BLYP gives scheelite WSrO4 a unit-cell volume of 378.7 Å³ and a number of formula units Z of 4.

PET-MAD-S 1.6 (machine-learned potential) gives TaNb3C2 in Pmn21 a cell volume V of 168.2 Å³, a number of atoms in the cell of 12 and a volume per atom of 14.02 Å³.